Simulation summary

| Compound | Space group | Case | Theory | Defect's formation energy in mid-gap, under the growth that favours it [eV] |
|---|---|---|---|---|
| triclinic ReTeSe | No. 2 | hydrogen interstitial (H_{i}) | the study of a defect (r2SCAN+rVV10, against HSE06's band edges) | 1.43 |